Calculated properties

Within r2SCAN, substitutional Li on the Al site complexed with substitutional C on the N site in w-AlN (remark: C_N–Li_Al can rearrange into a lower defect) is found to have a metastable transition level above valence band (+1/0) of 1.02 eV and a metastable transition level above valence band (0/-1) of 0.66 eV.

Substitutional P on the Si site complexed with substitutional Hf on the Si site in beta-Si<sub>3</sub>N<sub>4</sub> was studied in r2SCAN (remark: some electrons of Hf_Si–P_Si(-5) may be the host's own; Hf_Si–P_Si(-5) may not be converged), where its metastable transition level above valence band (-4/-5) equals 4.63 eV.

Within HSE06, a H interstitial complexed with substitutional Ti on the Hf site in ferroelectric orthorhombic HfO<sub>2</sub> is found to have a metastable transition level above valence band (-4/-5) of 5.93 eV and a metastable transition level below conduction band (-4/-5) of 0.16 eV.

Within HSE06, substitutional Ga on the Zr site complexed with substitutional F on the O site in monoclinic ZrO<sub>2</sub> is found to have a metastable transition level above valence band (0/-1) of 5.04 eV, a metastable transition level below conduction band (0/-1) of 0.16 eV, a metastable transition level above valence band (-1/-2) of 4.85 eV and a metastable transition level below conduction band (-1/-2) of 0.36 eV.

Substitutional N on the O site complexed with substitutional Be on the Ga site in β-Ga<sub>2</sub>O<sub>3</sub> was studied in r2SCAN (remark: Be_Ga–N_O(+4) has rearranged away from the named sites; Be_Ga–N_O(+4) may not be converged; the host may rearrange around Be_Ga–N_O(+4)), where its metastable transition level above valence band (+5/+4) equals -0.71 eV.

Within HSE06, a H interstitial complexed with substitutional N on the O site in HfSiO<sub>4</sub> (I4<sub>1</sub>/amd) (remark: N_O–H_i(+6) may not be converged; the host may rearrange around N_O–H_i(+6)) is found to have a metastable transition level above valence band (+6/+5) of 0.93 eV and a metastable transition level below conduction band (+6/+5) of 6.31 eV.

Within HSE06, an O interstitial complexed with a H interstitial in 4H-SiC is found to have a metastable transition level above valence band (0/-1) of 1.60 eV and a metastable transition level below conduction band (0/-1) of 1.54 eV.

Substitutional N on the O site in tetragonal rutile SnO<sub>2</sub> was studied in PBE0, where its metastable transition level above valence band (+3/+2) equals 1.13 eV, its metastable transition level above valence band (+2/+1) equals 1.40 eV and its metastable transition level above valence band (+1/0) equals 0.70 eV.